Compound  Space group  Method  Result
Hf16Ta4TlC16Sb8  R3m  r2SCAN+rVV10  volume of the conventional unit cell (hexagonal axes) 2302 Å³; number of atoms in the cell 135
Nb4Rh4Ga2BiSb  #82  DFT (PBEsol)  volume of the conventional unit cell (24 atoms) 444.5 Å³; volume per atom 18.52 Å³